DFT results

Crystal  Space group  Theory  Conventional cell volume [Å³]  Number of atoms in the cell  Volume per atom [Å³]
tin dioxide  P6222, No. 180  rigid-ion Morse (force field)  216.3  9  24.03